InAlP2(001)–Al interface
functional: r²SCAN
specific interface energy γi: 0.80 J/m²

Al2SrSe4 (space group Cccm)
functional: r²SCAN
orientationally averaged static dielectric constant ε(0): 8.6
mean polar optical phonon energy: 28 meV
average phonon energy: 23 meV

Ga2NiHf6 (space group P-62m)
functional: r²SCAN
mean atomic volume: 19 Å³ per atom

BSO4F (space group R3)
functional: r²SCAN
theoretical density: 2.41 g cm⁻³
energy relative to competing phases: -4 meV atom⁻¹
E_coh per atom: 4.92 eV atom⁻¹

GaNa3O3 (space group C2/m)
functional: r²SCAN
ΔHf: -1.8 eV atom⁻¹

RbErO2(10-14) grown on TiO2(101) [I4_1/amd]
functional: r²SCAN+rVV10 with HSE06 band edges
remark: 4f levels left out
VBO (film − the substrate): 1.72 eV
CBO (film − the substrate): 3.22 eV

Hf3Zn3N (space group Fd-3m)
functional: r²SCAN
remark: metallic, and in good metals electrons carry most of the heat
bulk-to-shear modulus ratio: 1.58
longitudinal wave speed cL: 4.87 km/s
transverse elastic wave velocity vt: 2.86 km/s
average speed of sound: 3.17 km/s
characteristic Debye temperature Θ: 380 K
minimal lattice thermal conductivity (k_min): 0.96 W/m-K

ErSF (space group P4/nmm)
functional: r²SCAN shifted to the HSE06 gap
n∞: 2.31
optical permittivity ε_opt: 5.35
refractive index at 589 nm: 2.42
long-wavelength Δn: 0.189
Δn at 589 nm: 0.243
direct absorption edge (α = 1 μm⁻¹): 2.68 eV

AuV3C (space group Pm-3m)
functional: r²SCAN
imaginary part of the dielectric constant due to interband transitions at 3 eV: 16
imaginary part of the dielectric constant due to interband transitions at 5 eV: 8.3

CoHgC4N4Se4 (space group I-4), +1.6% biaxial strain parallel to (001)
functional: HSE
out-of-plane strain normal to (001): -1.971 %

haydeeite (Cu3MgO6H6Cl2)
functional: GGA-PBEsol
remark: in its own antiferromagnetic order
total magnetic moment per atom: 0.0 Bohr magnetons per atom

VCaO3 (space group C2/c)
functional: r²SCAN+U
remark: has imaginary modes; may be too low, without LO-TO splitting
highest lattice vibrational frequency: 789 cm⁻¹

Pb3Rb2I8 (space group C2/m)
functional: r²SCAN+rVV10
mean force-constant self-term for Rb: 24 N/m
mean force-constant self-term for Pb: 55 N/m
mean force-constant self-term for I: 34 N/m

Al3Co2Fe (space group I4/mmm)
functional: GGA-PBEsol
remark: doubtful: the average over energy may be far from the value at the Fermi level itself, and can even change the other way
density of electronic states g(E) within roughly 0.4 eV on either side of the Fermi level: 0.710 states/eV per atom

hexagonal SrNiO3 (space group P63/mmc)
functional: HSE
calculated band-gap energy: 3.0 eV

Rb5PaSe5 (space group C2/m)
functional: r²SCAN+rVV10
ΔE(VB1–VB2): 0.00 eV

Pb5Ba3 (space group Cmcm)
functional: r²SCAN
g(EF): 0.52 per eV per atom

2D heterostructure SnS2/WSSe
functional: r²SCAN+rVV10 with HSE06 band edges
CBO (top layer − the bottom layer): -1.56 eV

BeZn4S5 (space group I-4m2), point defect v_Zn, crystallographic site 4e, x/a = 0, y/b = 0, z/c = 0.2
functional: r²SCAN with HSE06 band edges
remark: further charges may be stable
full width at half maximum of the emission band at room temperature for electron capture at charge -1: 0.34 eV

NaBrO4·H2O (space group C2/c)
functional: r²SCAN
bandgap pressure coefficient αP: 4.5 meV/GPa
calculated V(dE_g/dV): -0.08 eV
calculated dE_g^dir/d ln V: 0.12 eV
bulk modulus B: 16.7 GPa

(100)-oriented NiCuO2 surface (space group C2/m), outermost layer O, subsurface CuNi
functional: r²SCAN+U
surface relaxation Δz of the outer O atoms (relative to the slab center, outward positive): -0.18 Å

antifluorite sodium selenide
functional: r²SCAN + spin-orbit coupling
valence-band split-off energy: 0.34 eV
hole-band spin splitting: 0.00 meV
valence-band linear Rashba/Dresselhaus spin-splitting coefficient: 0.00 eV Å
conduction-band spin splitting Δc: 0.00 meV
linear spin-splitting coefficient of the conduction band: 0.00 eV Å

Sr2RhSi (space group Amm2)
functional: r²SCAN
number of electrons in occupied 4d states per Rh atom: 8.8
normalized first moment of the occupied Rh 4d projected density of states about EF: -2.26 eV
number of electrons in occupied 3p states per Si atom: 3.5
normalized first moment of the occupied Si 3p projected density of states about EF: -2.40 eV

Hf2Zr2RuRh3 (space group Cm)
functional: GGA-PBEsol
ΔHf: -0.8 eV atom⁻¹